{"compound": "K2 La2 O12 Sn3 Zr1", "space_group": "I4mm", "method": "r2SCAN+D3(BJ)-ATM", "cell volume (Z = 2) [Å³]": 539.2}
{"compound": "MgCdZn2O4", "space_group": "Pm", "method": "PBEsol", "cell volume [Å³]": 103.0, "number of atoms in the cell": 8}